First-principles data

crystal & space group & system & method & calculated band gap [eV] \\
\hline
barium strontium oxide (BaSr$_{4}$O$_{5}$) & C2/m & - & DFT-HSE06 & 4.40 \\
barium yttrium fluoride (Ba$_{3}$Y$_{2}$F$_{12}$) & P4/mbm & - & DFT-HSE06 & 9.40 \\
Ruddlesden–Popper Sr$_{4}$Cr$_{3}$O$_{10}$ & - & - & DFT-HSE06 & 2.05 \\
C$_{6}$H$_{2}$Br$_{2}$N$_{2}$O & P2$_{1}$2$_{1}$2$_{1}$ & - & GW (G0W0@PBEsol) & 4.08 \\
SrPdTe & F-43m & - & QSGW & 1.14 \\
Mg$_{2}$TeSe & P4/mmm & (1,1) superlattice & WC & 0.65 \\
MgTeO$_{4}$ & Pbcn & - & DFT-HSE06 & 3.89 \\
MgNiFeO(PO4)2 & Pnma & - & r²SCAN+U & 0.52 \\